Simulation summary

r2SCAN predicts that LaNiBC (space group #129) has an electric field gradient (EFG) Vzz at lanthanum nuclei of 8.38 ×10²¹ V/m², an electric field gradient asymmetry η at the lanthanum nucleus of 0.00, a magnitude of CQ(La) of 41.7 MHz, a highest La NQR frequency of 8.94 MHz, an electric field gradient (EFG) Vzz at nickel nuclei of 0.76 ×10²¹ V/m² and an electric field gradient asymmetry η at the nickel nucleus of 0.00. r2SCAN+U predicts that PbUNbO6 (space group P-31c) has a valence band effective density of states Nv at 300 K of 1.8e+20 cm^-3, an E(VB) − E(VB−1) in the spin channel of the valence-band maximum of 0.00 eV and an energy distance to the opposite-spin VBM of 0.48 eV. r2SCAN+rVV10 gives amorphous Al2O3–SrO–TiO2 (43.9 mol% Al2O3, 36 mol% SrO, 20.1 mol% TiO2) (remark: a learned potential made the glass; this method failed its lab check; its conductivities tend to be low) an Allen-Feldman thermal conductivity at 600 K of 1.12 W m⁻¹ K⁻¹. r2SCAN predicts that Ta4CrMn (space group P4/mmm) has a magnetic moment on the chromium atom of 0.38 μB. r2SCAN gives CsTi4Ru10Al4Sb2 (space group #139) a magnetization M of 0.00 μB per atom. r2SCAN gives Zr3Ti3Ge2As (space group P-62m) (+2% biaxial strain in the (0001) plane) a lowest zone-center optical phonon frequency (negative if imaginary) of 133.2 cm⁻¹. r2SCAN+rVV10 predicts that Ba2CuAu3Bi4 (space group P-4m2) has an Im ε_inter at ħω = 3 eV of 12 and an Im ε_inter at ħω = 5 eV of 6.9. PBEsol predicts that a (102)-oriented anatase-type ZrO2 surface has a γ_surf of 1.13 J/m2. As measured, ZrO2 (monoclinic, P21/c) has a mean surface energy of 2.9 J/m² (surface enthalpy, hydrated surface, averaged over facets, calorimetry on nanoparticles). MACE-MPA-0 (machine-learned potential) predicts that BaCa4Cd (space group #123) has a volume per atom of 40.8 Å³ per atom. HSE12s predicts that SrMgPd4Sn2 (space group #166) has a mean density of states in a window of roughly ±0.2 eV centred on EF of 0.381 states/eV per atom. r2SCAN predicts that a (101)-oriented Al2CS surface (space group #122) (top layer half a plane of S, then Al, from the bulk band edges) has a CBM depth below vacuum of 4.07 eV. DD-RSH-CAM predicts that Mo on V's site in scheelite-type ScVO4 (space group I41/a) (remark: further charges may be stable) has a (0/+1) defect level above the top of the valence band of 3.61 eV and a (0/+1) defect level below the bottom of the conduction band of 1.30 eV. r2SCAN+U gives Rb3Na2NpF9 (space group #164) a magnetic moment on the neptunium atom of 2.57 μB. r2SCAN predicts that W5Sb4 (space group #87) has a crystal density of 13 g cm⁻³. r2SCAN+rVV10 predicts that Sc5SnTe5 (space group #12) has an unscreened plasma energy of the conduction electrons of 2.57 eV, a minimum Drude plasma frequency over polarization directions of 2.40 eV, an energy of the lowest plasmon mode of 16.27 eV, a solar absorptance of an opaque sample of 62 %, a visible light transmission (VLT) through a 10 nm film of 37 % and a hyperbolic bandwidth of 0.00 eV. r2SCAN predicts that La4N2S3 (space group #58) has a ΔEf of -2.21 eV atom⁻¹.